- Hf3ScC2Te2 in P3m1: PBEsol volume of the unit cell 137.3 Å³, number of atoms in the cell 8, volume per atom 17.16 Å³